Calculated properties

Compound; Symmetry; Functional; Calculated bandgap energy [eV]
CaPt2SrZn; Imm2; DFT-r2SCAN; 0.00